DFT results

monoclinic CuSbF₅ (#15) was studied in r2SCAN+rVV10, where its total magnetic moment per atom equals 0.00 Bohr magnetons per atom.
Within r2SCAN0, orthorhombic Ca₂₄Mg₇HgO₃₂ (#69) is found to have a total magnetic moment per atom of 0.00 Bohr magnetons per atom.
tetragonal Pd₉Ni₂Au (#123) (at 3 GPa) was studied in PBEsol, where its total magnetic moment per atom equals 0.27 Bohr magnetons per atom.
Within r2SCAN, monoclinic Na₅OsO₆ (#12) is found to have a total magnetic moment per atom of 0.00 Bohr magnetons per atom.
monoclinic YZrSi₂O₃N₃ (#9) was studied in r2SCAN, where its total magnetic moment per atom equals 0.00 Bohr magnetons per atom.
Ce3Re2N6 (I4/mmm) was studied in r2SCAN, where its total magnetic moment per atom equals 0.13 Bohr magnetons per atom.
SrLaMgTaO6 (P21) was studied in HSE06, where its total magnetic moment per atom equals 0.00 Bohr magnetons per atom.
orthorhombic HfZrPtCu (#38) was studied in r2SCAN, where its total magnetic moment per atom equals 0.07 Bohr magnetons per atom.